Simulation summary

formula; symmetry; method; remark; result
Y2Co2In2C; No. 12; DFT (r2SCAN); The state that began with all its spins parallel has lost its moments, and lies 43 meV per spin above this order in r2SCAN, which is far less than parallel spins do in the model. So its spins don't follow the model, and none of these values can be relied on; ΘCW -412 K
Sc2MnSi2; No. 12; DFT (r2SCAN); -; "ΘCW -73 K; magnon bandwidth W 288 meV; maximum spin-wave velocity 77 km s⁻¹"
CoSb2O6; P-31m; r2SCAN+U; -; ΘCW -23 K
La2ZnCrO6; No. 2; r2SCAN+U; -; ΘCW -0.50 K
LiWMoO3(PO4)2; No. 8; r2SCAN+U; -; ΘCW -7.9 K
Li4FeTeO6; C2; r2SCAN+U; -; ΘCW 1.4 K
Tl2RuF6; No. 12; DFT (r2SCAN); -; ΘCW -2.8 K
Na3Cr2TiTe6; No. 12; r2SCAN+rVV10; -; ΘCW 149 K
Ba6Co25S27; No. 2; DFT (r2SCAN); -; ΘCW -321 K
Cd2MnS3; No. 8; DFT (r2SCAN); -; ΘCW -310 K
Ni2Mn3O8; No. 31; DFT (r2SCAN); -; "ΘCW -190 K; magnon bandwidth W 123 meV"
CoMo2S4; No. 15; DFT (r2SCAN); -; ΘCW -318 K